DFT results

monoclinic LuTaO4(010)/orthorhombic SiSe2(110) stack by r2SCAN+rVV10 -> work of separation 0.19 J/m², shortest distance across 2.88 Å, interface dipole 0.43 eV
orthorhombic HfGeTe4(010)/orthorhombic SiSe2(110) stack by r2SCAN+rVV10 -> work of separation 0.16 J/m², shortest distance across 3.49 Å, interface dipole 0.18 eV
D03 Fe3Al(111)/cubic TiN(100) stack, fit 2 by r2SCAN+rVV10 -> work of separation 2.90 J/m², shortest distance across 1.90 Å, contact potential 1.00 eV
B2 TbMg(111)/tetragonal CsN3(110) stack by r2SCAN+rVV10 (remark: this method failed a lab check: work of separation) -> work of separation 0.515 J/m²
tetragonal LaCuOSe(102)/orthorhombic PdS2(001) stack by r2SCAN+rVV10 -> work of separation 0.63 J/m², shortest distance across 2.42 Å, interface dipole -0.78 eV
cubic BaF2(110)/rhombohedral NdAlO3(10-14) stack by r2SCAN+rVV10 -> work of separation 0.909 J/m², shortest distance across 1.88 Å, interface dipole -2.81 eV
Td-WTe2(001)/orthorhombic YF3(010) stack by r2SCAN+rVV10 (remark: this method failed a lab check: work of separation) -> work of separation 0.26 J/m²
Im-3m Ra(110) on P21/m HfS3(001) by r2SCAN+rVV10 (remark: this method failed a lab check: work of separation) -> work of separation 1.86 J/m²